With r2SCAN with spin–orbit coupling, we obtain for positive charge carriers (holes) in Ho<sub>2</sub>O<sub>2</sub>Se (P-3m1, #164) a thermoelectric power (TEP) at 900 K with doping of 1e+18 per cubic centimetre of 642 μV/K, a thermoelectric power (TEP) at 900 K with doping of 1e+19 per cubic centimetre of 445 μV/K, a thermoelectric power (TEP) at 900 K with doping of 1e+20 per cubic centimetre of 253 μV/K and a thermoelectric power (TEP) at 900 K with doping of 1e+21 per cubic centimetre of 105 μV/K. Calculations on Cu<sub>2</sub>ZnGeTe<sub>4</sub> (I-4, #82) with HSE06 with spin–orbit coupling yield an undoped electrical conductivity over relaxation time at 300 K of 0.0010 ×10¹⁸ per Ω m s, an undoped electrical conductivity over relaxation time at 600 K of 0.11 ×10¹⁸ per Ω m s and an undoped electrical conductivity over relaxation time at 900 K of 0.66 ×10¹⁸ per Ω m s. With r2SCAN meta-GGA, we obtain for ordered Hf<sub>0.5</sub>Zr<sub>0.5</sub>AuGe<sub>2</sub> (P4mm, #99) a volume of 18.0 Å³ per atom. With r2SCAN meta-GGA, we obtain for Li2Pd (P6/mmm) a reflectance at 450 nm of 61 %, a reflectance at 550 nm of 62 %, a reflectance at 633 nm of 56 % and a reflectance at 650 nm of 56 %. Calculations on Zn3AlCrN4 (P1) with r2SCAN meta-GGA yield an enthalpy of formation of -0.51 eV per atom. Calculations on LaRh<sub>2</sub>Ga<sub>2</sub> (I4/mmm, #139) with r2SCAN meta-GGA yield an interband imaginary permittivity ε″ at 3 eV of 9.7 and an interband imaginary permittivity ε″ at 5 eV of 7.0. Calculations on Co<sub>8</sub>Pt (I4/mmm, #139) with r2SCAN meta-GGA yield a Co–Co nearest-neighbor distance of 2.44 Å and a NN Co–Pt separation of 2.57 Å. With r2SCAN+U, we obtain for CrGeO6Ti (#102) (remark: has imaginary modes; without LO-TO splitting) a maximum zone-center phonon frequency (no LO-TO splitting) of 820 cm⁻¹. With r2SCAN meta-GGA, we obtain for La2Pd6Si (R-3m) a La 5d electron count per atom (filled states) of 2.0, a centroid of the occupied La 5d PDOS (E<sub>F</sub> = 0) of -3.24 eV, a La 4f electron count per atom (filled states) of 0.2, a centroid of the occupied La 4f PDOS (E<sub>F</sub> = 0) of -2.85 eV, a Pd 4d electron count per atom (filled states) of 9.3 and a centroid of the occupied Pd 4d PDOS (E<sub>F</sub> = 0) of -3.45 eV. With r2SCAN with spin–orbit coupling, we obtain for positive charge carriers (holes) in ZnBeTe<sub>2</sub> (Pmn2<sub>1</sub>, #31) a thermoelectric power (TEP) at 900 K with doping of 1e+18 per cubic centimetre of 602 μV/K, a thermoelectric power (TEP) at 900 K with doping of 1e+19 per cubic centimetre of 406 μV/K, a thermoelectric power (TEP) at 900 K with doping of 1e+20 per cubic centimetre of 220 μV/K and a thermoelectric power (TEP) at 900 K with doping of 1e+21 per cubic centimetre of 77 μV/K. With r2SCAN meta-GGA, we obtain for YScZn<sub>3</sub> (C2/m, #12) an average Y Bader charge of 1.54 e, an average Sc Bader charge of 1.41 e and an average Zn Bader charge of -0.98 e. Calculations on NbRh<sub>2</sub>Fe (P4/mmm, #123) with PBEsol+SOC yield a DOS within ~0.2 eV of E<sub>F</sub> of 0.961 states/eV per atom, a largest single-site spin moment (m<sub>max</sub>) of 2.805 μB and a maximum absolute local orbital moment of 0.065 μB. Calculations on Rb2TiCl5F (I4mm) with r2SCAN+rVV10 yield an E_above_hull of 17 meV per atom, an E<sub>coh</sub> per atom of 3.97 eV per atom and a density of 2.97 g/cc. Calculations on Sr<sub>2</sub>Ag<sub>3</sub>Sn (Pmc2<sub>1</sub>, #26) with r2SCAN meta-GGA yield a volume of 26.6 Å³ per atom. With r2SCAN meta-GGA, we obtain for LaPdTl (P-62m, #189) a pressure derivative of the highest mode frequency of 3.1 cm-1/GPa, a Grüneisen constant of the highest-frequency vibration of 1.90, a γ<sub>min</sub> for phonon modes with ω ≥ 50 cm-1 of 1.6 and a K<sub>0</sub> of 79 GPa. Calculations on the point defect F<sub>O</sub> in Sr<sub>2</sub>Al<sub>6</sub>O<sub>11</sub> (Pnnm, #58) (8h site at (0.18, 0.55, 0.16), under the most favorable growth conditions for the defect) with r2SCAN with HSE06 band edges (remark: further charges may be stable) yield a midgap formation energy of -0.21 eV. With r2SCAN meta-GGA, we obtain for CaCoS<sub>2</sub>O<sub>8</sub> (C2/m, #12) (uniaxially strained by -0.5% along [100]) a calculated band gap E<sub>g</sub> of 1.78 eV. Calculations on MnAuSb<sub>2</sub> (Pm, #6) with r2SCAN meta-GGA yield a C46 of 0.2 GPa. With HSE06 hybrid DFT, we obtain for BiTaTeO<sub>6</sub> (Pna2<sub>1</sub>, #33) a calculated minimum direct band gap of 4.22 eV. Calculations on ordered Ba<sub>0.5</sub>Sr<sub>0.5</sub>Ga<sub>2</sub> (F-43m, #216) with DFT (PBEsol) yield a lowest ω<sub>opt</sub>(Γ) (< 0 if imaginary) of 77.32 cm⁻¹, a dimensionless electron–phonon coupling λ<sub>el</sub>-ph of 0.901 and an electronic MFP λ<sub>e</sub> (T = 300 K) of 3.798 nm. With r2SCAN with HSE06 band edges, we obtain for the point defect Cu<sub>Hg</sub> in stannite Cu<sub>2</sub>HgGeS<sub>4</sub> (at the defect's most favorable μ limit) a charge-state 0 formation energy (E<sub>F</sub> at the VB maximum) of 0.78 eV and a charge-state -1 formation energy (E<sub>F</sub> at the VB maximum) of 0.85 eV. With HSE12s, we obtain for BaIrO<sub>2</sub> (Cmcm, #63) ((010) plane strained biaxially by +1%) a volume of 17.2 Å³ per atom. Calculations on Ca2MgWO6 (P21/c) with r2SCAN meta-GGA yield an electron DOS effective mass of 1.9 m₀, an effective conduction band density of states (300 K) of 6.8e+19 per cm³, an energy offset of the second conduction band from the first of 0.00 eV, a m<sub>h</sub>* of 11 m₀, a hole DOS mass m<sub>dh</sub> of 14 m₀ and a N<sub>v</sub> at 300 K of 1.4e+21 per cm³. Calculations on ErRhSi (Pnma, #62) with r2SCAN meta-GGA yield an average QTAIM atomic volume of Er of 14.9 Å3, an average QTAIM atomic volume of Rh of 20.7 Å3 and an average QTAIM atomic volume of Si of 16.8 Å3.